Calculated properties

cubic MoMnCo2 [F-43m, #216]
functional: r²SCAN
unit-cell volume: 202.1 Å³
number of formula units Z: 4

orthorhombic SrSi2O5 [Pmn21, #31]
functional: r²SCAN+rVV10
conventional cell volume (Z = 2): 218.4 Å³

cubic Ta2O3F3 [I213, #199]
functional: r²SCAN
unit cell volume: 497.3 Å³
number of formula units Z: 4

monoclinic W2SiO6 [P21/c, #14]
functional: r²SCAN
unit cell volume: 835.2 Å³
number of atoms in the cell: 72

monoclinic Ge2SeS [P21/m, #11]
functional: r²SCAN+D4
cell volume: 362.4 Å³
number of formula units Z: 4

rhombohedral Li3Ga3N4 [R3m, #160]
functional: r²SCAN
unit cell volume (hexagonal axes): 299.1 Å³
number of atoms in the cell: 30

orthorhombic MgCdS2 [Pna21, #33]
functional: HSE06
volume of the conventional unit cell (16 atoms): 384.6 Å³

orthorhombic Ti5GeAs2 [Cmcm, #63]
functional: r²SCAN
volume of the conventional unit cell (32 atoms): 507.8 Å³